Simulation summary

Crystal	Symmetry	Theory	Remark	Result
Ti5HfN5	C2/m, no. 12	r2SCAN	-	magnetic moment per formula unit 0.00 μB
Si2ON2	C2/c, no. 15	r2SCAN	-	net moment 0.00 μB/formula unit
Pb4Pt6B	R-3m, no. 166	PBE	-	total spin moment per formula unit 0.00 μB
Y6BaSi3B6O24F2	P3m1, no. 156	HSE06	-	total spin moment 0.00 μB/formula unit
PdNaKF6	P4/nmm, no. 129	r2SCAN	-	magnetic moment 0.00 μB per formula unit
Mg2AsI6Br	P-3, no. 147	HSE06	-	total magnetic moment 0.00 μB per formula unit
ReMnSr2O6	R-3, no. 148	r2SCAN+U	-	magnetic moment 4.0 μB/formula unit
Ga2B3	P-3, no. 147	r2SCAN	-	magnetic moment 0.00 μB/formula unit
VNiF6	R-3, no. 148	r2SCAN+U	-	net magnetic moment 0.00 μB/formula unit
ZrGa4O8	C2/m, no. 12	HSE06	-	total magnetic moment 0.00 μB per formula unit
Y2CBr2	P-3m1, no. 164	r2SCAN+rVV10	-	net moment per formula unit 0.00 μB
VHf5N6	C2/m, no. 12	r2SCAN	-	magnetic moment 0.00 μB per formula unit
AlBe2PN4	I-4, no. 82	HSE06	-	magnetic moment 0.00 μB/formula unit
Mo3VO6	R32, no. 155	r2SCAN+U	-	magnetic moment 0.00 μB/formula unit
FeZnLiNa3O6	C2, no. 5	r2SCAN+U	-	magnetic moment 0.00 μB/formula unit
WTiC	P4/nmm, no. 129	r2SCAN	-	total spin moment 0.00 μB/formula unit
alpha-TiCl3	R-3, no. 148	r2SCAN	-	magnetic moment 1.0 μB per formula unit
Co3P2O8	Cmce, no. 64	MVS	other calculations of this phase find no net moment	net moment 9.00 μB/formula unit
Ti5NiBPb2	Amm2, no. 38	LDA	-	net magnetic moment 0.00 μB per formula unit
Sn3PtS8	P4332, no. 212	HSE06+D3	-	total magnetic moment 0.00 μB per formula unit
MgF2·5H2O	Pbcn, no. 60	r2SCAN+D3	-	net magnetic moment 0.00 μB/formula unit
Na3PS4	I-43m, no. 217	r2SCAN+rVV10	-	net magnetic moment 0.00 μB/formula unit
PuI2Br	Immm, no. 71	r2SCAN+rVV10	-	net magnetic moment 5.0 μB per formula unit
Co4ScSi	P-6m2, no. 187	PBE	another spin order may be lower	magnetic moment 4.16 μB/formula unit
Hf5Ge4	Pnma, no. 62	revTPSS	-	magnetic moment per formula unit 0.00 μB
RbNa7Co2O6	C2/m	r2SCAN	-	magnetic moment per formula unit 0.00 μB
Mn3YO5	R-3m, no. 166	r2SCAN	-	magnetic moment per formula unit 0.00 μB
NpLi8O6	R-3, no. 148	r2SCAN+U	-	magnetic moment 3.0 μB per formula unit
CdI2-type CoBr2	-	vdW-DF-cx	in its own antiferromagnetic order	total magnetic moment 0.00 μB/formula unit
CuMg3SbF5	Amm2	r2SCAN+rVV10	-	net magnetic moment 0.00 μB/formula unit
Ni2La2O5	C2/c, no. 15	r2SCAN+U	-	total spin moment per formula unit 0.00 μB
InIrHo	P-62m, no. 189	r2SCAN	4f moments left out	magnetic moment per formula unit 0.00 μB